Simulation summary

Pr$_2$NiAs$_2$ (P6$_3$/mmc) was studied in r²SCAN, where its unit-cell volume (Z = 2) equals 231.0 Å³.
KLaTe$_2$ (R$\bar{3}$m) was studied in PET-OMAD-S (machine-learned potential), where its volume of the conventional unit cell (hexagonal axes) equals 452.7 Å³ and its number of atoms in the cell equals 12.
Within PBEsol, Ba2InSnP (P21/m) is found to have a volume of the conventional unit cell (Z = 2) of 325.1 Å³.
Gd$_4$C$_2$OF$_2$ (P$\bar{3}$m1) was studied in r2SCAN+rVV10, where its cell volume V (9 atoms) equals 144.1 Å³.
Zr$_4$Ti$_3$NbGe$_4$ (I$\bar{4}$2m) was studied in vdW-DF2, where its volume of the conventional unit cell (24 atoms) equals 466.5 Å³.
Within HSE06, BiGa$_2$AlN$_4$ (I$\bar{4}$) is found to have a volume of the unit cell of 208.4 Å³, a number of atoms in the cell of 16 and a volume per atom of 13.03 Å³.
Within SevenNet-l3i5 (machine-learned potential), TaNbO$_5$ (P2/m) is found to have a unit cell volume (Z = 2) of 257.4 Å³ and a volume per atom of 18.39 Å³.
Within r²SCAN, BaSr$_2$Au$_6$ (P6/mmm) is found to have a cell volume (Z = 1) of 237.5 Å³.
Within r²SCAN, TaWSi$_4$ (P6$_2$22) is found to have a cell volume (36 atoms) of 498.6 Å³ and a volume per atom of 13.85 Å³.
InGa2AlO6 (Cm) was studied in PBE, where its unit cell volume (20 atoms) equals 229.6 Å³ and its volume per atom equals 11.48 Å³.
Within PET-MAD-S 1.6 (machine-learned potential), Sn$_2$Zn$_2$SeTe$_3$ (Cm) is found to have a volume of the unit cell of 445.2 Å³, a number of atoms in the cell of 16 and a volume per atom of 27.83 Å³.
ZrRhCu (Cmcm) was studied in r²SCAN, where its unit cell volume (Z = 4) equals 193.2 Å³.